Calculated properties

Crystal & Symmetry & Functional & Remark & Result \\
\hline
alpha-SV$_{3}$ & - & r2SCAN & without LO-TO splitting & highest-frequency Γ mode without LO–TO splitting 458 cm-1 \\
Mg$_{3}$O$_{5}$Zr & Pc, No. 7 & r2SCAN & - & ρ$_{calc}$ 4.24 g cm⁻³; E$_{hull}$ (compound itself excluded from the hull) 41 meV/atom; cohesive energy per atom 5.97 eV atom⁻¹ \\